Q: What does r²SCAN with HSE06 band edges give for a S interstitial (S(i)) in ZnBe2S3 (No. 43)?
A: The transition level above valence band (+2/+1) is 0.18 eV, the transition level below conduction band (+2/+1) is 3.92 eV, the transition level above valence band (+1/0) is 0.68 eV, the transition level below conduction band (+1/0) is 3.42 eV, the transition level above valence band (0/-2) is 3.46 eV and the transition level below conduction band (0/-2) is 0.64 eV.